## Y3Sc3B2N8 [R3m]
HISS+SOC results
volume of the conventional unit cell (hexagonal axes): 520.5 Å³
number of formula units Z: 3

## KCaVO4 [P-1]
HSE06 results
volume of the conventional unit cell (28 atoms): 474.0 Å³

## cubic CsGeBr3 [Pm-3m]
r2SCAN results
volume of the conventional unit cell: 170.2 Å³
number of formula units Z: 1

## SrAlGaS4 [I222]
MS1 results
volume of the conventional unit cell (14 atoms): 339.8 Å³

## In2AsN [P4/mmm]
HSE06 results
volume of the conventional unit cell: 71.83 Å³
number of formula units Z: 1

## stannite-type Cu2HgSnTe4
PET-OMat-S (machine-learned potential) results
volume of the conventional unit cell: 498.4 Å³
number of formula units Z: 2

## MoNb6Pd [I4/mmm]
r2SCAN+rVV10 results
volume of the conventional unit cell (16 atoms): 275.1 Å³

## TaW2 [Cmcm]
r2SCAN+SOC results
volume of the conventional unit cell: 197.9 Å³
number of formula units Z: 4
volume per atom: 16.49 Å³

## Ni7Pt5 [C222]
r2SCAN results
volume of the conventional unit cell (24 atoms): 310.1 Å³

## YCu2Al2 [Fmmm]
PBEsol results
volume of the conventional unit cell: 341.8 Å³
number of atoms in the cell: 20

## Na2OsBr6 [Fm-3m]
MACE-MPA-0 (machine-learned potential) results
volume of the conventional unit cell (Z = 4): 1139 Å³
volume per atom: 31.64 Å³

## AgO [P2_1/c]
PBEsol results
volume of the conventional unit cell: 106.2 Å³
number of formula units Z: 4

## Pd3In2Sn3 [R-3m]
r2SCAN results
volume of the conventional unit cell (hexagonal axes): 494.8 Å³
number of formula units Z: 3

## Ba4LuIr3O12 [R-3m]
r2SCAN results
volume of the conventional unit cell (hexagonal axes): 864.0 Å³
number of atoms in the cell: 60
volume per atom: 14.40 Å³

## LuGa3O6 [Cm]
MACE-MPA-0 (machine-learned potential) results
volume of the conventional unit cell: 250.5 Å³
number of formula units Z: 2

## Ca3Ag4I10 [P-1]
r2SCAN results
volume of the conventional unit cell (17 atoms): 659.1 Å³

## AgAl7 [P4/mmm]
r2SCAN-L results
volume of the conventional unit cell: 128.5 Å³
number of atoms in the cell: 8
volume per atom: 16.06 Å³

## BaNb2O6 [C2/m]
HISS+SOC results
volume of the conventional unit cell: 278.9 Å³
number of formula units Z: 2

## VMn2Al [P4/mmm]
MACE-MPA-0 (machine-learned potential) results
volume of the conventional unit cell (4 atoms): 49.34 Å³

## ordered Ge0.4375Si0.5625 [Pm]
r2SCAN results
volume of the conventional unit cell: 678.4 Å³
number of atoms in the cell: 32

## Zn2P3Cl [C2/c]
r2SCAN results
volume of the conventional unit cell (Z = 4): 463.7 Å³

## Pr3Fe6Ge2 [Im-3m]
PBE results
volume of the conventional unit cell: 755.9 Å³
number of formula units Z: 4

## TaW2N3 [P-62c]
PBE results
volume of the conventional unit cell: 126.3 Å³
number of atoms in the cell: 12
volume per atom: 10.53 Å³

## LiTlTcCl6 [P-31c]
r2SCAN+rVV10 results
volume of the conventional unit cell (18 atoms): 481.3 Å³

## CsPaO3 [Fd-3m]
r2SCAN+rVV10 results
volume of the conventional unit cell (80 atoms): 1586 Å³
volume per atom: 19.82 Å³

## Mg2V2O7 [P-1]
r2SCAN results
volume of the conventional unit cell: 265.3 Å³
number of atoms in the cell: 22

## Ag2CrBr6 [R-3]
rev-vdW-DF2 results
volume of the conventional unit cell (hexagonal axes, 27 atoms): 706.5 Å³
volume per atom: 26.17 Å³

## Al2AsP [P-4m2]
r2SCAN+D3(BJ) results
volume of the conventional unit cell: 85.82 Å³
number of formula units Z: 1
volume per atom: 21.45 Å³

## La2AgAu [R3m]
HSE06 results
volume of the conventional unit cell (hexagonal axes, 12 atoms): 373.0 Å³

## GeSi4C5 [Imm2]
r2SCAN results
volume of the conventional unit cell: 212.7 Å³
number of formula units Z: 2

## Sr2Mg5Zn3 [Cmc2_1]
r2SCAN results
volume of the conventional unit cell: 989.6 Å³
number of formula units Z: 4
volume per atom: 24.74 Å³

## CdZn2O3 [Cm]
MACE-MPA-0 (machine-learned potential) results
volume of the conventional unit cell: 330.7 Å³
number of formula units Z: 4
volume per atom: 13.78 Å³